| compound | symmetry | method | result |
|---|---|---|---|
| Ho-Rh-Sn compound HoRhSn | P-62m | DFT-r2SCAN | volume of the unit cell 185.1 Å³; number of atoms in the cell 9 |
| SiSSe | I-4m2 | rev-vdW-DF2 | cell volume (24 atoms) 552.6 Å³; volume per atom 23.02 Å³ |
| CdSe (cadmium selenide) | R3m | DFT-PBEsol | conventional cell volume (hexagonal axes, Z = 18) 1013 Å³ |
| CdHg3MgSe5 | Imm2 | DFT-PBEsol | volume of the conventional unit cell 564.8 Å³; number of atoms in the cell 20 |
| ZnO (zinc oxide) | P4/nmm | rev-vdW-DF2 | conventional cell volume (4 atoms) 55.10 Å³ |
| Al-Cu compound AlCu | P63/mmc | PET-OMat-S (machine-learned potential) | unit cell volume 54.21 Å³; number of atoms in the cell 4; volume per atom 13.55 Å³ |
| ZrO2 | P42/nmc | DFT-PBEsol | unit cell volume (6 atoms) 66.55 Å³ |
| Ta-V compound TaV5 | Cmmm | MACE-MPA-0 (machine-learned potential) | cell volume 170.7 Å³; number of atoms in the cell 12; volume per atom 14.22 Å³ |
| Nb2TiWO8 | Cm | DFT-PBEsol | volume of the conventional unit cell (24 atoms) 298.7 Å³ |
| BaCdBiH | P3m1 | DFT-HSE06 | unit cell volume 109.1 Å³; number of atoms in the cell 4 |
| Pb4Lu2O7 (lead lutetium oxide) | Iba2 | DFT-r2SCAN | cell volume 971.4 Å³; number of atoms in the cell 52 |
| AgCl3 (silver chloride) | R-3m | MS0 | unit cell volume (hexagonal axes, 12 atoms) 324.0 Å³ |